Simulation summary

Task: estimate the GFN1-xTB (tight binding) result for Ti (P6/mmm).
Answer: volume of the conventional unit cell 54.79 Å³ and number of atoms in the cell 3

Task: estimate the PET-OMat-S (machine-learned potential) result for AlB2-type TaB2 (P6/mmm).
Answer: volume of the conventional unit cell 27.65 Å³, number of atoms in the cell 3 and volume per atom 9.215 Å³

Q: What does PET-OMat-S (machine-learned potential) give for Cd6Zn4Se2TeS7 (Pm)?
A: The volume of the conventional unit cell is 506.5 Å³ and the number of formula units Z is 1.

Task: estimate the r2SCAN result for 3R-CaGe2.
Answer: volume of the conventional unit cell (hexagonal axes) 215.2 Å³, number of formula units Z 3 and volume per atom 23.91 Å³

Task: estimate the r2SCAN result for TiZrC (R3m).
Answer: volume of the conventional unit cell (hexagonal axes) 557.5 Å³ and number of atoms in the cell 36

Q: What does r2SCAN give for Zr5C (R-3m)?
A: The volume of the conventional unit cell (hexagonal axes, 18 atoms) is 369.2 Å³.

Task: estimate the HSE06 result for Ba4SeTe3 (Cmmm).
Answer: volume of the conventional unit cell 669.9 Å³ and number of atoms in the cell 16

Q: What does PET-OMat-S (machine-learned potential) give for Ge2SiC (P3m1)?
A: The volume of the conventional unit cell is 67.35 Å³ and the number of atoms in the cell is 4.

Task: estimate the PBEsol result for AlSc3YN5 (R3m).
Answer: volume of the conventional unit cell (hexagonal axes) 336.7 Å³ and number of formula units Z 3

Task: estimate the r2SCAN result for SnPt5Sc6 (P2/m).
Answer: volume of the conventional unit cell (Z = 1) 221.5 Å³

Q: What does r2SCAN+rVV10 give for SrSb3 (C2/m)?
A: The volume of the conventional unit cell is 514.7 Å³, the number of formula units Z is 4 and the volume per atom is 32.17 Å³.

Task: estimate the PBEsol result for CuMgAs (P63mc).
Answer: volume of the conventional unit cell (Z = 2) 96.79 Å³

Task: estimate the r2SCAN result for OsGaTl (I4mm).
Answer: volume of the conventional unit cell 107.4 Å³ and number of atoms in the cell 6

Task: estimate the r2SCAN result for UTm6O12 (R-3).
Answer: volume of the conventional unit cell (hexagonal axes, Z = 3) 761.5 Å³

Q: What does r2SCAN+rVV10 give for Pt3IrSrBa3 (P63/mmc)?
A: The volume of the conventional unit cell is 465.8 Å³, the number of atoms in the cell is 16 and the volume per atom is 29.11 Å³.

Task: estimate the HSE06 result for ScAl3N4 (Amm2).
Answer: volume of the conventional unit cell 188.2 Å³, number of atoms in the cell 16 and volume per atom 11.76 Å³

Q: What does BKS (force field) give for SiO2 (Pna21) (remark: doubtful: it relaxed to a cell whose proportions differ from the given one's by over 8%)?
A: The volume of the conventional unit cell is 178.6 Å³ and the number of formula units Z is 4.

Q: What does vdW-DF3-opt2 give for orthorhombic perovskite ScLaO3?
A: The volume of the conventional unit cell (20 atoms) is 264.6 Å³.

Q: What does r2SCAN give for IrCo5Fe6 (Immm)?
A: The volume of the conventional unit cell (24 atoms) is 284.6 Å³.

Q: What does r2SCAN give for NaSe (P-1)?
A: The volume of the conventional unit cell is 110.8 Å³ and the number of atoms in the cell is 4.

Task: estimate the BEEF-vdW result for Al6P5As (P3m1).
Answer: volume of the conventional unit cell 255.4 Å³ and number of formula units Z 1

Task: estimate the r2SCAN result for Al2CuMo5 (P-4m2).
Answer: volume of the conventional unit cell (8 atoms) 119.4 Å³ and volume per atom 14.93 Å³

Q: What does PBE+D3(BJ) give for SbNbSe2Te2 (P-6m2)?
A: The volume of the conventional unit cell is 145.9 Å³ and the number of formula units Z is 1.

Task: estimate the SevenNet-l3i5 (machine-learned potential) result for TiHfSr2N4 (C2/m).
Answer: volume of the conventional unit cell 222.1 Å³ and number of formula units Z 2

Q: What does r2SCAN+D4 give for LiBr(ClO2) (C2/m)?
A: The volume of the conventional unit cell (20 atoms) is 392.4 Å³.

Task: estimate the MACE-MPA-0 (machine-learned potential) result for HgNaAs3O6 (R3).
Answer: volume of the conventional unit cell (hexagonal axes) 626.2 Å³ and number of formula units Z 3

Task: estimate the r2SCAN result for RuZr4N4 (I4/m).
Answer: volume of the conventional unit cell (Z = 2) 230.5 Å³

Task: estimate the PET-OMat-S (machine-learned potential) result for CoScH2 (Pmmm).
Answer: volume of the conventional unit cell 37.48 Å³ and number of atoms in the cell 4

Task: estimate the LDA result for ZrBr4 (P2/c).
Answer: volume of the conventional unit cell (Z = 2) 279.3 Å³

Task: estimate the SevenNet-l3i5 (machine-learned potential) result for Sn2Cu7Ag2Sb (P3m1).
Answer: volume of the conventional unit cell (12 atoms) 190.2 Å³

Task: estimate the r2SCAN result for Chevrel-phase Mo6AgS8.
Answer: volume of the conventional unit cell (hexagonal axes, 45 atoms) 823.0 Å³ and volume per atom 18.29 Å³

Q: What does LDA give for ReO3-type AlF3?
A: The volume of the conventional unit cell is 44.90 Å³ and the number of atoms in the cell is 4.